According to r²SCAN+rVV10, NiSi$_2$(111) with an YOF(0001) overlayer (remark: an idealized interface; this method failed its lab check) has an inverse interface capacitance with relaxed ions of 1.2 m²/F and an added equivalent oxide thickness with relaxed ions of 0.4 Å. Experimentally, Ca3Bi2 (P-3m1) has a formation enthalpy of -448 kJ/mol (La2O3 type (D5_2), 298 K). According to r²SCAN+rVV10, Ca3Bi2 (P-3m1) has a formation energy of -1.03 eV per atom. At the r2SCAN level, the (001) face of VMo$_2$S$_4$ (C2/m, monoclinic) (Mo termination above S) shows a work function of 3.97 eV. According to HSE06, ordered Al$_{0.5}$Ga$_{0.5}$N (P3m1, trigonal) (SL with (m, n) = (2, 2)) has a density of 4.762 g/cm³, a mean distance to the nearest neighbour of 1.907 Å, a lattice constant a of 3.144 Å, a lattice constant c of 10.16 Å, a mean distance from Ga to its 4 nearest neighbours of 1.936 Å and a mean distance from Al to its 4 nearest neighbours of 1.902 Å. At the r2SCAN level, TlPF6 (R-3m) shows a distance to the next valence band of 0.96 eV. At the r2SCAN level, ordered In$_{0.25}$Al$_{0.75}$N (Cm, monoclinic) shows a formation energy of -1.16 eV per atom. At the r²SCAN+rVV10 level, Cs$_3$AsO$_3$S (P2$_1$/m, monoclinic) shows a mean Bader basin volume (Cs) of 34.9 Å³, a mean Bader basin volume (As) of 9.4 Å³, a mean Bader basin volume (O) of 17.7 Å³ and a mean Bader basin volume (S) of 34.9 Å³. At the r²SCAN+U level, YCo(BO$_3$)$_2$ (C2/c, monoclinic) shows a formation energy of -2.64 eV per atom. At the r2SCAN level, Ni$_2$Rh$_9$Pt (P4/mmm, tetragonal) shows a nearest neighbours (Rh–Rh) of 2.64 Å, a nearest neighbours (Ni–Rh) of 2.65 Å and a nearest neighbours (Rh–Pt) of 2.67 Å. According to r2SCAN, NbCoRhPt (Pmmm, orthorhombic) has a mean Bader basin volume (Nb) of 12.0 Å³, a mean Bader basin volume (Co) of 11.2 Å³, a mean Bader basin volume (Rh) of 15.5 Å³ and a mean Bader basin volume (Pt) of 18.1 Å³. According to r2SCAN, Sc$_2$MgAu$_4$Sn (R$\bar{3}$m, rhombohedral) has a permittivity at 633 nm (ε1) of -7.9 and a permittivity at 633 nm (ε2) of 18. According to HSE06 + SOC, p-type carriers in Ba$_2$SrO$_3$ (Fddd, orthorhombic) has a highest power factor over relaxation time (300 K) of 42 ×10¹⁰ W/(m K² s), a highest power factor over relaxation time (600 K) of 58 ×10¹⁰ W/(m K² s) and a highest power factor over relaxation time (900 K) of 65 ×10¹⁰ W/(m K² s).